{"compound": "HoPdBi intermetallic", "space_group": "F-43m, #216", "method": "r2SCAN meta-GGA", "formation energy [eV per atom]": -1.06}
{"compound": "sodium rhenium oxide (Na3Re4O12)", "space_group": "Im-3, #204", "method": "r2SCAN meta-GGA", "formation energy [eV per atom]": -1.85}
{"compound": "CrAs", "space_group": "Pnma", "method": "HSE06+D3", "formation energy [eV per atom]": -0.45}
{"compound": "K5Pr4Si4O16F", "space_group": "I-4, #82", "method": "r2SCAN meta-GGA", "formation energy [eV per atom]": -3.15}
{"compound": "AgZnCl3", "space_group": "C2/c", "method": "r²SCAN+rVV10", "formation energy [eV per atom]": -1.11}
{"compound": "BaPtGa", "space_group": "P-6m2", "method": "HSE06 hybrid DFT", "remark": "doubtful: it includes the strain energy of another functional's geometry", "formation energy [eV per atom]": -0.81}
{"compound": "In3BP2Sb2", "space_group": "Pmm2, #25", "method": "r2SCAN meta-GGA", "formation energy [eV per atom]": 0.05}
{"compound": "MnNi6Zn intermetallic", "space_group": "P4/mmm, #123", "method": "SevenNet-l3i5 (machine-learned potential)", "formation energy [eV per atom]": -0.12}
{"compound": "cesium cobalt fluoride (CsCo2F6)", "space_group": "I4_1/amd, #141", "method": "r²SCAN+U", "formation energy [eV per atom]": -2.48}
{"compound": "cesium potassium iridium oxide (CsK2IrO2)", "space_group": "Pnnm, #58", "method": "r²SCAN+rVV10", "formation energy [eV per atom]": -1.06}
{"compound": "Mg4Pd2PtAg intermetallic", "space_group": "R-3m, #166", "method": "r2SCAN meta-GGA", "formation energy [eV per atom]": -0.64}
{"compound": "V3O5F", "space_group": "Amm2, #38", "method": "r²SCAN+U", "formation energy [eV per atom]": -2.60}
{"compound": "magnesium cadmium oxide (Mg3CdO4)", "space_group": "Cmmm, #65", "method": "r²SCAN+D3(BJ)-ATM", "formation energy [eV per atom]": -2.51}
{"compound": "PbSi2Ge3", "space_group": "Imm2, #44", "method": "DFT-LDA", "remark": "doubtful: it includes the strain energy of another functional's geometry", "formation energy [eV per atom]": 0.14}
{"compound": "KCdSb", "space_group": "P4/nmm", "method": "r²SCAN+rVV10", "formation energy [eV per atom]": -0.52}
{"compound": "TaTiSi2", "space_group": "Amm2", "method": "DFT (PBEsol)", "formation energy [eV per atom]": -0.68}
{"compound": "NaLiF2", "space_group": "P4/mmm", "method": "r2SCAN meta-GGA", "formation energy [eV per atom]": -2.98}
{"compound": "platinum nickel oxide (PtNi3O6)", "space_group": "R3, #146", "method": "r2SCAN meta-GGA", "remark": "not the ground state", "formation energy [eV per atom]": -0.96}
{"compound": "Na2HfSnSe4", "space_group": "P2/m", "method": "r²SCAN+rVV10", "formation energy [eV per atom]": -1.22}
{"compound": "LiSb2F7", "space_group": "Pnma, #62", "method": "r²SCAN+rVV10", "formation energy [eV per atom]": -2.66}
{"compound": "digallium tritelluride", "space_group": "Cc, #9", "method": "PET-OMat-S+D3(BJ) (machine-learned potential)", "formation energy [eV per atom]": -0.28, "measured": "Ga2Te3 (F-43m): formation enthalpy = -193 kJ/mol, or -0.40006 eV/atom (298 K, calorimetry)"}
{"compound": "NbMo2Te2Se4", "space_group": "P3m1, #156", "method": "r²SCAN+rVV10", "formation energy [eV per atom]": -0.61}
{"compound": "YAu0.767Mg0.233", "space_group": "Pm-3m, #221", "system": "random mixed crystal", "method": "r2SCAN meta-GGA", "formation energy [eV per atom]": -0.74}
{"compound": "plutonium", "space_group": "I4/mmm, #139", "method": "r2SCAN meta-GGA", "formation energy [eV per atom]": -0.01}